Simulation summary

orthorhombic silver difluoride (AgF2) by DFT (r2SCAN) → vibrational entropy (50 K) 10.5 J/(mol K), vibrational entropy (100 K) 30.9 J/(mol K), vibrational entropy (200 K) 65.4 J/(mol K), vibrational entropy (298 K) 90.9 J/(mol K), vibrational entropy (600 K) 140.1 J/(mol K), vibrational entropy (1000 K) 177.6 J/(mol K)
Cs4KLiGa2F12 (R-3m) by DFT (r2SCAN) → vibrational entropy (50 K) 96 J/(mol K), vibrational entropy (100 K) 238 J/(mol K), vibrational entropy (200 K) 466 J/(mol K), vibrational entropy (298 K) 632 J/(mol K), vibrational entropy (600 K) 958 J/(mol K), vibrational entropy (1000 K) 1208 J/(mol K)
trigonal strontium bismuth selenide (Sr$_{2}$Bi$_{2}$Se$_{5}$) (P$\bar{3}$m1, No. 164) by r²SCAN+rVV10 → vibrational entropy (50 K) 63.9 J/(mol K), vibrational entropy (100 K) 165.6 J/(mol K), vibrational entropy (200 K) 303.3 J/(mol K), vibrational entropy (298 K) 388.8 J/(mol K), vibrational entropy (600 K) 543.6 J/(mol K), vibrational entropy (1000 K) 657.9 J/(mol K)
tetragonal KAlSiS$_{4}$ (I$\bar{4}$, No. 82) by r²SCAN+rVV10 → vibrational entropy (50 K) 23.1 J/(mol K), vibrational entropy (100 K) 64.4 J/(mol K), vibrational entropy (200 K) 136.5 J/(mol K), vibrational entropy (298 K) 192.5 J/(mol K), vibrational entropy (600 K) 303.8 J/(mol K), vibrational entropy (1000 K) 390.6 J/(mol K)
thiospinel zinc thiochromite (ZnCr2S4) by DFT (r2SCAN) → vibrational entropy (50 K) 8.4 J/(mol K), vibrational entropy (100 K) 39.2 J/(mol K), vibrational entropy (200 K) 110.6 J/(mol K), vibrational entropy (298 K) 168.0 J/(mol K), vibrational entropy (600 K) 282.1 J/(mol K), vibrational entropy (1000 K) 368.9 J/(mol K)
monoclinic potassium gallium sulfide (K$_{3}$GaS$_{3}$) (P2$_{1}$/c, No. 14) by r²SCAN+rVV10 → vibrational entropy (50 K) 36.4 J/(mol K), vibrational entropy (100 K) 98.0 J/(mol K), vibrational entropy (200 K) 191.8 J/(mol K), vibrational entropy (298 K) 255.5 J/(mol K), vibrational entropy (600 K) 373.1 J/(mol K), vibrational entropy (1000 K) 461.3 J/(mol K)
orthorhombic titanium tin oxide (TiSn$_{3}$O$_{8}$) (Immm, No. 71) by DFT (r2SCAN) → vibrational entropy (50 K) 8 J/(mol K), vibrational entropy (100 K) 43 J/(mol K), vibrational entropy (200 K) 128 J/(mol K), vibrational entropy (298 K) 208 J/(mol K), vibrational entropy (600 K) 384 J/(mol K), vibrational entropy (1000 K) 529 J/(mol K)
2H-indium(III) arsenide (InAs) by r²SCAN+rVV10 → vibrational entropy (50 K) 12.4 J/(mol K), vibrational entropy (100 K) 30.6 J/(mol K), vibrational entropy (200 K) 58.4 J/(mol K), vibrational entropy (298 K) 76.8 J/(mol K), vibrational entropy (600 K) 110.8 J/(mol K), vibrational entropy (1000 K) 136.0 J/(mol K); vs observed: InAs (F-43m): standard entropy 75.7 J/(mol K) (single crystal, 298 K)
tetragonal BiOBr (P4/nmm) by r²SCAN+rVV10 → vibrational entropy (50 K) 16.2 J/(mol K), vibrational entropy (100 K) 42.0 J/(mol K), vibrational entropy (200 K) 79.5 J/(mol K), vibrational entropy (298 K) 105.6 J/(mol K), vibrational entropy (600 K) 155.1 J/(mol K), vibrational entropy (1000 K) 192.6 J/(mol K)
hexagonal EuHgSn intermetallic (P6$_{3}$mc, No. 186) by DFT (r2SCAN) → vibrational entropy (50 K) 33.3 J/(mol K), vibrational entropy (100 K) 72.9 J/(mol K), vibrational entropy (200 K) 121.2 J/(mol K), vibrational entropy (298 K) 150.3 J/(mol K), vibrational entropy (600 K) 202.2 J/(mol K), vibrational entropy (1000 K) 240.3 J/(mol K)
monoclinic Cu$_{2}$HfTe$_{2}$Se (C2/m, No. 12) by DFT (r2SCAN) → vibrational entropy (50 K) 33.6 J/(mol K), vibrational entropy (100 K) 94.2 J/(mol K), vibrational entropy (200 K) 181.8 J/(mol K), vibrational entropy (298 K) 238.8 J/(mol K), vibrational entropy (600 K) 341.4 J/(mol K), vibrational entropy (1000 K) 417.0 J/(mol K)
LaPd2Ga2 (P4/nmm) by DFT (r2SCAN) → vibrational entropy (50 K) 35.5 J/(mol K), vibrational entropy (100 K) 88.5 J/(mol K), vibrational entropy (200 K) 162.5 J/(mol K), vibrational entropy (298 K) 210.0 J/(mol K), vibrational entropy (600 K) 295.5 J/(mol K), vibrational entropy (1000 K) 359.0 J/(mol K)